First-principles data

Calculations on Li2Pt3Be (P-3m1, No. 164) with r2SCAN meta-GGA yield a resistivity at 300 K of a square wire 8 nm wide in r2SCAN of 9.5 μΩ cm.

With r2SCAN meta-GGA, we obtain for ε-hafnium(II) hydride a spin polarisation of the current, negative for the minority spin of 0.0 %, a lowest plasma frequency of any direction of 4.10 eV, a highest plasma frequency of any direction of 4.11 eV, a resistivity times mean free path of 18.5 10⁻¹⁶ Ω m², a resistivity times mean free path, along the best axis of 18.0 10⁻¹⁶ Ω m² and a resistivity times mean free path, along the worst axis of 18.7 10⁻¹⁶ Ω m².